Crystal & Symmetry & System & Method & ε$_{inf}$ specified in the AMSET settings \\
\hline
NaAlSn$_5$ & P1 & temperature: 900, bands: hse06, carriers: holes, doping: 19 & perturbation theory (r²SCAN) & 16.5 \\
HfH2S & R3m & - & perturbation theory (r²SCAN) & 14.3 \\
CuHgZnGaTe$_4$ & I-4 & temperature: 900, bands: hse06, carriers: holes, doping: 19 & perturbation theory (r²SCAN) & 11.4 \\